| Formula | Symmetry | Method | Result |
|---|---|---|---|
| TaNbC2 | Cm | PET-MAD-S 1.6 (machine-learned potential) | volume of the conventional unit cell 269.1 Å³; number of formula units Z 6 |
| YScAl2N4 | C2/m | PBEsol | volume of the conventional unit cell (16 atoms) 169.0 Å³ |
| ordered Si1.5Ge0.5C | P3m1 | PBEsol | volume of the conventional unit cell 82.18 Å³; number of atoms in the cell 6; volume per atom 13.70 Å³ |
| Ti4GeN2O | Amm2 | PBEsol | volume of the conventional unit cell (Z = 2) 176.8 Å³; volume per atom 11.05 Å³ |